Calculated properties

Compound, Symmetry, Theory, Electronic heat capacity coefficient [mJ/(mol K²)]
Pt2NiAg, P4/mmm, PBEsol+DMFT, 27.544